First-principles data

CaMg₃H₄P₄ [No. 3] | DFT-r2SCAN (remark: doubtful: it relaxed to a cell whose proportions differ from the given one's by over 8%) | unit-cell volume (Z = 1): 217.3 Å³
Zn₂STe [No. 115] | PET-OMAD-S (machine-learned potential) | unit-cell volume: 93.49 Å³ | number of formula units Z: 1
Na3Li2ReO6 [C2/m] | DFT-r2SCAN | unit-cell volume: 248.6 Å³ | number of atoms in the cell: 24
Zn₂MgCdS₃Se [No. 6] | PET-OMat-S (machine-learned potential) | unit-cell volume: 185.3 Å³ | number of formula units Z: 1 | volume per atom: 23.17 Å³
SnZnTe₂ [No. 156] | rVV10 | unit-cell volume: 276.2 Å³ | number of formula units Z: 2 | volume per atom: 34.53 Å³
CaMnAl₂O₆ [No. 4] | r2SCAN+U | unit-cell volume: 781.6 Å³ | number of atoms in the cell: 80
CoIr₄Ga₃ [No. 139] | DFT-r2SCAN | unit-cell volume (Z = 2): 217.1 Å³ | volume per atom: 13.57 Å³
MgFePd [No. 74] | DFT-PBE | unit-cell volume (Z = 4): 190.2 Å³ | volume per atom: 15.85 Å³
RbScS₂ [No. 166] | DFT-PBE | unit-cell volume (hexagonal axes, 12 atoms): 295.7 Å³ | volume per atom: 24.64 Å³
KAsP₂S₆ [No. 4] | r2SCAN+rVV10 | unit-cell volume: 480.6 Å³ | number of atoms in the cell: 20 | volume per atom: 24.03 Å³
HfSi8N12 [P21/m] | DFT-r2SCAN | unit-cell volume: 461.6 Å³ | number of atoms in the cell: 42
Mg₆Cd₂Zn₄Te₃Se₉ [No. 6] | DFT-PBEsol | unit-cell volume (Z = 1): 642.6 Å³ | volume per atom: 26.77 Å³
ZrTi₃N₂ [No. 74] | PET-OMat-S (machine-learned potential) | unit-cell volume: 321.9 Å³ | number of atoms in the cell: 24
Ag₂CoBi [No. 225] | DFT-PBE | unit-cell volume: 310.1 Å³ | number of formula units Z: 4
LaYPdZn [Amm2] | BEEF-vdW | unit-cell volume (Z = 2): 202.8 Å³
NiCuAl₄ [No. 123] | DFT-PBE | unit-cell volume (Z = 1): 94.81 Å³
TlVO₂F₂ [No. 40] | DFT-r2SCAN | unit-cell volume: 378.0 Å³ | number of atoms in the cell: 24 | volume per atom: 15.75 Å³
DyNiSb [No. 216] | DFT-r2SCAN | unit-cell volume: 253.2 Å³ | number of atoms in the cell: 12
HfTa₂SiC₄ [No. 156] | r2SCAN-L | unit-cell volume: 109.3 Å³ | number of atoms in the cell: 8 | volume per atom: 13.66 Å³
P₄S₁₃ [No. 1] | PBE+D3 | unit-cell volume: 462.9 Å³ | number of atoms in the cell: 17
LiBaF3 [Pm-3m] | WC | unit-cell volume (Z = 1): 63.03 Å³
Ti₃Ag₃Au [No. 63] | DFT-PBEsol | unit-cell volume: 459.6 Å³ | number of formula units Z: 4
TmS [No. 225] | DFT-PBEsol | unit-cell volume: 162.5 Å³ | number of formula units Z: 4
Ga₃Sb₂As [No. 115] | DFT-PBE | unit-cell volume (Z = 2): 340.7 Å³ | volume per atom: 28.40 Å³